Task: estimate the MACE-MPA-0 (machine-learned potential) result for AlNbCO in P3m1, #156 (remark: without LO-TO splitting).
Answer: highest optical phonon frequency at Γ 716 1/cm

Q: What does PBE give for MgZnO2 in P-6m2 (remark: without LO-TO splitting)?
A: The highest optical phonon frequency at Γ is 484 1/cm.

Q: What does LDA give for Mo3Ni in Pm-3m, #221 (remark: without LO-TO splitting)?
A: The highest optical phonon frequency at Γ is 275 1/cm.

Task: estimate the MACE-MPA-0 (machine-learned potential) result for ordered Ba0.5Sr0.5Hf0.5Ti0.5O3 in P42/mmc, #131 (remark: without LO-TO splitting).
Answer: highest optical phonon frequency at Γ 822 1/cm

Q: What does PBEsol give for TiHfCN in P4/mmm, #123 (remark: without LO-TO splitting)?
A: The highest optical phonon frequency at Γ is 649 1/cm.

Q: What does PBEsol give for WRuSi in F-43m (remark: without LO-TO splitting)?
A: The highest optical phonon frequency at Γ is 319 1/cm.

Q: What does r2SCAN give for Na5CuOTe2 in P4mm, #99 (remark: without LO-TO splitting)?
A: The highest optical phonon frequency at Γ is 688 1/cm.

Task: estimate the HSE06 result for Ca2Te3O8 in C2/c, #15 (remark: without LO-TO splitting).
Answer: highest optical phonon frequency at Γ 803 1/cm

Q: What does PBEsol give for hexagonal niobium diboride (remark: without LO-TO splitting)?
A: The highest optical phonon frequency at Γ is 811 1/cm.

Q: What does r2SCAN give for Na2SnS3 in C2/c, #15 (remark: without LO-TO splitting)?
A: The highest optical phonon frequency at Γ is 328 1/cm.

Q: What does MACE-MPA-0 (machine-learned potential) give for RuIrGeV in P4mm, #99 (remark: without LO-TO splitting)?
A: The highest optical phonon frequency at Γ is 212 1/cm.

Q: What does HSE06 give for CsLi2YF6 in Fm-3m, #225 (remark: without LO-TO splitting)?
A: The highest optical phonon frequency at Γ is 452 1/cm.